Computed values

[DFT-r2SCAN] intermetallic Rh5Ir (space group Cmmm, #65): elastic constant (C44) = 208 GPa, elastic constant (C55) = 209 GPa, elastic constant (C66) = 209 GPa
[DFT-r2SCAN] Ba7IrAu3 (space group Cm): elastic constant (C11) = 34.2 GPa, elastic constant (C12) = 16.2 GPa, elastic constant (C13) = 17.1 GPa, elastic constant (C22) = 32.2 GPa, elastic constant (C23) = 11.6 GPa, elastic constant (C33) = 32.7 GPa
[DFT-r2SCAN] intermetallic Y3Au4Ga2 (space group C2/m, #12): elastic constant (C11) = 141 GPa, elastic constant (C12) = 88.6 GPa, elastic constant (C13) = 69.6 GPa, elastic constant (C22) = 192 GPa, elastic constant (C23) = 81.8 GPa, elastic constant (C33) = 139 GPa
[DFT-r2SCAN] Zr3FeSi3 (zirconium iron silicide) (space group C2/m, #12): elastic constant (C11) = 276 GPa, elastic constant (C12) = 116 GPa, elastic constant (C13) = 50.5 GPa, elastic constant (C22) = 227 GPa, elastic constant (C23) = 101 GPa, elastic constant (C33) = 288 GPa
[DFT-r2SCAN] Ba2CuO3 (space group Immm): elastic constant (C11) = 136 GPa, elastic constant (C12) = 59.7 GPa, elastic constant (C13) = 63.3 GPa, elastic constant (C22) = 152 GPa, elastic constant (C23) = 64.1 GPa, elastic constant (C33) = 163 GPa
[r2SCAN+U] MnRhIrO6 (manganese rhodium iridium oxide) (space group P-31c, #163): elastic constant (C11) = 208 GPa, elastic constant (C12) = 66.1 GPa, elastic constant (C13) = 62.3 GPa, elastic constant (C33) = 145 GPa, elastic constant (C44) = 49.5 GPa, elastic constant (C15) = -37.7 GPa
[r2SCAN+rVV10] InNb4Te8 (indium niobium telluride) (space group Imm2, #44) (remark: elastically unstable): elastic constant (C11) = 94.8 GPa, elastic constant (C12) = 33.5 GPa, elastic constant (C13) = 40.2 GPa, elastic constant (C22) = 111 GPa, elastic constant (C23) = 44.2 GPa, elastic constant (C33) = 92.7 GPa
[DFT-r2SCAN] La2Al3Ge2 (lanthanum aluminum germanide) (space group C2/m, #12): elastic constant (C44) = 69.0 GPa, elastic constant (C55) = 46.5 GPa, elastic constant (C66) = 46.0 GPa, elastic constant (C15) = 3.9 GPa, elastic constant (C25) = 0.4 GPa, elastic constant (C35) = -3.0 GPa
[r2SCAN+U] CaV2O4 (space group R3m): elastic constant (C11) = 201 GPa, elastic constant (C12) = 116 GPa, elastic constant (C13) = 113 GPa, elastic constant (C33) = 272 GPa, elastic constant (C44) = 45.4 GPa, elastic constant (C14) = 12.2 GPa
[DFT-r2SCAN] Ba2ZnF6 (barium zinc fluoride) (space group P21/c, #14): elastic constant (C44) = 23.6 GPa, elastic constant (C55) = 18.4 GPa, elastic constant (C66) = 24.7 GPa, elastic constant (C15) = 3.6 GPa, elastic constant (C25) = -2.0 GPa, elastic constant (C35) = 11.1 GPa
[DFT-r2SCAN] Pd6Cu5Ga (space group Cmmm): elastic constant (C44) = 99.9 GPa, elastic constant (C55) = 99.5 GPa, elastic constant (C66) = 21.4 GPa
[DFT-r2SCAN] Ti5NbC5 (titanium niobium carbide) (space group C2/m, #12): elastic constant (C46) = 3.7 GPa